Simulation summary

| compound | space group | method | result |
|---|---|---|---|
| CoAl₂ | P3̄m1, #164 | PBEsol | conventional cell volume (Z = 1) 39.95 Å³ |
| Cr₂SnTeO₈ | Cmmm, #65 | r²SCAN+U | conventional cell volume 260.6 Å³; number of atoms in the cell 24 |
| layered perovskite lanthanum dititanate | P2₁, #4 | r²SCAN+D3 | conventional cell volume 554.0 Å³; number of atoms in the cell 44 |
| In2B2AsSb3 | P-4m2 | PBEsol | conventional cell volume 191.5 Å³; number of atoms in the cell 8; volume per atom 23.93 Å³ |
| tungsten disulfide | R3̄m, #166 | GFN1-xTB (tight binding) | conventional cell volume (hexagonal axes) 148.2 Å³; number of formula units Z 3; volume per atom 16.46 Å³ |
| Ti5CN4 | R-3m | PET-OMat-S (machine-learned potential) | conventional cell volume (hexagonal axes) 292.1 Å³; number of atoms in the cell 30 |
| NaLiCdSnS₄ | Pc, #7 | r²SCAN+rVV10 | conventional cell volume (Z = 2) 390.9 Å³ |
| InAlPAs | Pmm2, #25 | PBEsol | conventional cell volume 96.10 Å³; number of atoms in the cell 4 |
| CdZnS₂ | P3m1, #156 | PBE | conventional cell volume 92.24 Å³; number of formula units Z 1 |
| TlCuHfS₃ | Cmcm, #63 | r²SCAN+rVV10 | conventional cell volume (24 atoms) 501.6 Å³ |
| cadmium diphosphide | I4₁22, #98 | LDA | conventional cell volume 254.2 Å³; number of atoms in the cell 12; volume per atom 21.18 Å³ |
| W₄Ti₃ | R3m, #160 | r2SCAN | conventional cell volume (hexagonal axes) 335.9 Å³; number of formula units Z 3 |